{"compound": "BaMgF6", "space_group": "C2/m, No. 12", "method": "r2SCAN", "computed E_gap [eV]": 1.57}
{"compound": "Nb4OTe9I4", "space_group": "C2/c", "method": "HSE06", "computed E_gap [eV]": 0.94}
{"compound": "La2YCu3O6", "space_group": "C2/m, No. 12", "method": "HSE06", "computed E_gap [eV]": 3.86}
{"compound": "Mn2TiS6", "space_group": "C2/m, No. 12", "method": "HSE06", "computed E_gap [eV]": 0.82}
{"compound": "Rb2BaPtO4", "space_group": "I-4m2", "system": "on the lattice of K2BaPtO4", "method": "HSE06", "remark": "doubtful", "computed E_gap [eV]": 0.47}
{"compound": "Mg5Ta4O15", "space_group": "P1, No. 1", "method": "r2SCAN", "computed E_gap [eV]": 4.22}
{"compound": "BiNi2MoO4NF2", "space_group": "Cm, No. 8", "method": "HSE06", "computed E_gap [eV]": 3.04}
{"compound": "γ-tungsten oxide (W18O49)", "method": "HSE06", "computed E_gap [eV]": 0.00}